Calculated properties

IrBa4O6 (R-3c, #167) was studied in DFT-r2SCAN, where its pressure shift rate of the highest-frequency vibrational mode equals 5.0 cm-1/GPa, its Grüneisen parameter of the highest-frequency mode equals 0.82, its minimum mode Grüneisen parameter γ_min (ω ≥ 50 cm-1) equals 0.47 and its volumetric elastic modulus equals 87 GPa.

AlAsO4 (P3_121, #152) (at 600 K) was studied in DFT-r2SCAN, where its lattice thermal conductivity (k_L) equals 2.3 W/m-K, its isotope-pure lattice thermal conductivity (LTC) equals 2.3 W/m-K, its lattice thermal conductivity at a crystallite size of 100 nm equals 2.0 W/m-K, its thermal diffusivity due to phonons equals 0.88 mm²/s, its constant-volume heat capacity equals 2.63 MJ/(m³ K) and its anharmonic phonon linewidth as a percentage of phonon frequency (weighted by heat capacity) equals 4.8.

LiRu2O4 (Pnma) was studied in DFT-r2SCAN, where its intraband plasma frequency equals 2.05 eV, its v_F,rms equals 2.21 ×10⁵ m/s, its resistivity–mean free path product (ρλ) equals 30.1 ×10⁻¹⁶ Ω m², its min. plasma freq. equals 0.50 eV, its largest principal value of ω_p equals 3.35 eV and its resistivity × MFP along the best axis equals 12.2 ×10⁻¹⁶ Ω m².

Within DFT-r2SCAN, Dy2Te4SO14 (P-1, #2) is found to have an average QTAIM charge of Dy of 2.31 e, an average QTAIM charge of Te of 2.43 e, an average QTAIM charge of S of 4.08 e and an average QTAIM charge of O of -1.32 e.